Computed values

According to r²SCAN, tetragonal La₃Ta₂N₆ (space group I4/mmm) has a polarization contrast in reflectance at 555 nm of 0 points.